## TcRh6Sn in P4/mmm
r2SCAN meta-GGA results
Rh–Rh nearest-neighbor distance: 2.66 angstrom
d_NN(Tc–Rh): 2.66 angstrom
d_NN(Rh–Sn): 2.72 angstrom

## Ba4ZrAs4 in P42/nmc
r2SCAN+rVV10 results
r.m.s. amplitude of thermal vibration of Ba along the c-axis at T = 298 K: 0.133 angstrom
r.m.s. amplitude of thermal vibration of Ba transverse to the c-axis at T = 298 K: 0.121 angstrom
r.m.s. amplitude of thermal vibration of Zr along the c-axis at T = 298 K: 0.095 angstrom
r.m.s. amplitude of thermal vibration of Zr transverse to the c-axis at T = 298 K: 0.099 angstrom
r.m.s. amplitude of thermal vibration of As along the c-axis at T = 298 K: 0.133 angstrom
r.m.s. amplitude of thermal vibration of As transverse to the c-axis at T = 298 K: 0.116 angstrom